First-principles data

[r2SCAN+U] Ra2FePuO6 (Fm-3m): Nv at 300 K = 2.8e+20 per cm³, energy separation to the next valence band of the same spin = 0.07 eV, E_VBM − E_VBM(opposite spin) = 1.06 eV
[r²SCAN] CoNi3P2 (Ibam): imaginary part of the dielectric constant due to interband transitions at 0.5 eV = 41, imaginary part of the dielectric constant due to interband transitions at 0.75 eV = 30, imaginary part of the dielectric constant due to interband transitions at 1 eV = 35, imaginary part of the dielectric constant due to interband transitions at 1.25 eV = 28, imaginary part of the dielectric constant due to interband transitions at 1.5 eV = 19, imaginary part of the dielectric constant due to interband transitions at 2 eV = 16
[r²SCAN] Fe3Ni (Pm-3n): net spin moment = 2.3 μ_B/atom
[r2SCAN+rVV10] In2BiTe (R-3m): bulk elastic modulus = 51 GPa